[r2SCAN meta-GGA] tin lead silicide SnPbSi6 (space group #111): lowest zone-centre optic mode frequency (negative when imaginary) = 63.66 cm⁻¹, directionally averaged linear coefficient of thermal expansion (CTE) at room temperature = 3.762 10⁻⁶/K, mode-averaged Grüneisen parameter at room temperature = 0.563, Cp (300 K) = 171.12 J/(mol K), 298.15 K entropy = 209.20 J/(mol K)
[DFT (PBEsol)] ordered In0.75Ga0.25P0.25As0.75 (space group #160): lowest zone-centre optic mode frequency (negative when imaginary) = 37.28 cm⁻¹, directionally averaged linear coefficient of thermal expansion (CTE) at room temperature = 5.390 10⁻⁶/K, mode-averaged Grüneisen parameter at room temperature = 0.649, Cp (300 K) = 47.06 J/(mol K), 298.15 K entropy = 72.44 J/(mol K)
[r2SCAN meta-GGA] Ga5P3Sb2 (space group I-4m2): lowest zone-centre optic mode frequency (negative when imaginary) = 41.84 cm⁻¹, directionally averaged linear coefficient of thermal expansion (CTE) at room temperature = 5.521 10⁻⁶/K, mode-averaged Grüneisen parameter at room temperature = 0.721, Cp (300 K) = 227.8 J/(mol K), 298.15 K entropy = 313.3 J/(mol K)
[DFT (PBEsol)] Ba2TiTaO6 (space group Fm-3m): lowest zone-centre optic mode frequency (negative when imaginary) = 123.2 cm⁻¹, directionally averaged linear coefficient of thermal expansion (CTE) at room temperature = 7.767 10⁻⁶/K, mode-averaged Grüneisen parameter at room temperature = 1.628, Cp (300 K) = 206.5 J/(mol K), 298.15 K entropy = 218.1 J/(mol K)
[DFT (PBEsol)] orthorhombic indium vanadate (InVO4): lowest zone-centre optic mode frequency (negative when imaginary) = 101.9 cm⁻¹, directionally averaged linear coefficient of thermal expansion (CTE) at room temperature = 4.821 10⁻⁶/K, mode-averaged Grüneisen parameter at room temperature = 0.480, Cp (300 K) = 111.36 J/(mol K), 298.15 K entropy = 117.96 J/(mol K)
[PET-OMAD-S (machine-learned potential)] B2AsP (space group P-4m2): lowest zone-centre optic mode frequency (negative when imaginary) = 229.8 cm⁻¹, directionally averaged linear coefficient of thermal expansion (CTE) at room temperature = 3.279 10⁻⁶/K, linear thermal expansion coefficient perpendicular to the c axis at room temperature = 3.102 10⁻⁶/K, linear expansion coefficient α_∥c at room temperature = 3.633 10⁻⁶/K, mode-averaged Grüneisen parameter at room temperature = 0.659, Cp (300 K) = 65.44 J/(mol K)
[r2SCAN meta-GGA] MoP (space group P-6m2): lowest zone-centre optic mode frequency (negative when imaginary) = 397.3 cm⁻¹, directionally averaged linear coefficient of thermal expansion (CTE) at room temperature = 5.402 10⁻⁶/K, linear thermal expansion coefficient perpendicular to the c axis at room temperature = 5.709 10⁻⁶/K, linear expansion coefficient α_∥c at room temperature = 4.788 10⁻⁶/K, mode-averaged Grüneisen parameter at room temperature = 1.493, Cp (300 K) = 42.92 J/(mol K)
[PET-OMAD-S (machine-learned potential)] magnesium zirconium phosphide MgZrP2 (space group #166): lowest zone-centre optic mode frequency (negative when imaginary) = 142.0 cm⁻¹, directionally averaged linear coefficient of thermal expansion (CTE) at room temperature = 11.83 10⁻⁶/K, mode-averaged Grüneisen parameter at room temperature = 1.504, Cp (300 K) = 92.12 J/(mol K), 298.15 K entropy = 111.72 J/(mol K)
[r2SCAN meta-GGA] InAlSe3 (space group R3c): lowest zone-centre optic mode frequency (negative when imaginary) = 69.13 cm⁻¹, directionally averaged linear coefficient of thermal expansion (CTE) at room temperature = 11.18 10⁻⁶/K, mode-averaged Grüneisen parameter at room temperature = 1.417, Cp (300 K) = 119.80 J/(mol K), 298.15 K entropy = 176.10 J/(mol K)
[r2SCAN meta-GGA] VPd2Cu intermetallic (space group #123): lowest zone-centre optic mode frequency (negative when imaginary) = 105.0 cm⁻¹, directionally averaged linear coefficient of thermal expansion (CTE) at room temperature = 11.44 10⁻⁶/K, mode-averaged Grüneisen parameter at room temperature = 2.221, Cp (300 K) = 98.92 J/(mol K), 298.15 K entropy = 134.60 J/(mol K)
[DFT (PBEsol)] AuAg2 (space group Immm): lowest zone-centre optic mode frequency (negative when imaginary) = 81.53 cm⁻¹, directionally averaged linear coefficient of thermal expansion (CTE) at room temperature = 15.59 10⁻⁶/K, mode-averaged Grüneisen parameter at room temperature = 2.633, Cp (300 K) = 76.23 J/(mol K), 298.15 K entropy = 129.57 J/(mol K)
[r2SCAN meta-GGA] ordered Sn0.2Si0.8C (space group #119): lowest zone-centre optic mode frequency (negative when imaginary) = 144.7 cm⁻¹, directionally averaged linear coefficient of thermal expansion (CTE) at room temperature = 2.555 10⁻⁶/K, mode-averaged Grüneisen parameter at room temperature = 0.740, Cp (300 K) = 29.16 J/(mol K), 298.15 K entropy = 22.04 J/(mol K)